Computed values

Formula	Space group	Method	Maximum ρλ over the transport axes [×10⁻¹⁶ Ω m²]
V4Mo3Pt	P4/mmm	r2SCAN	15.2
SrCa₂In₂Ge	Cmcm	r2SCAN	112